Ba4Ru3O10 in Cmce was studied in DFT-LDA, where its unit cell volume (Z = 4) equals 943.2 Å³.
Sr2SSe in No. 123 was studied in PET-OMat-S (machine-learned potential), where its volume of the conventional unit cell equals 118.5 Å³ and its number of atoms in the cell equals 4.
Within r2SCAN+SOC, TiV2 in No. 65 is found to have a volume of the conventional unit cell (12 atoms) of 174.6 Å³.
Within r2SCAN meta-GGA, Na2Be2PAs in P-6m2 is found to have a cell volume V of 106.9 Å³, a number of formula units Z of 1 and a volume per atom of 17.82 Å³.
NbCuNi6 in No. 65 was studied in HSE06 hybrid DFT, where its unit-cell volume equals 182.5 Å³, its number of atoms in the cell equals 16 and its volume per atom equals 11.41 Å³.
Y7Te2 in No. 62 was studied in r2SCAN+rVV10, where its volume of the unit cell (36 atoms) equals 1122 Å³.
Within DFT-LDA, zirconium silicate (ZrSiO4) in No. 65 is found to have a cell volume V of 120.4 Å³ and a number of formula units Z of 2.
Within r2SCAN meta-GGA, SrScPO in No. 26 is found to have a volume of the unit cell (8 atoms) of 190.1 Å³.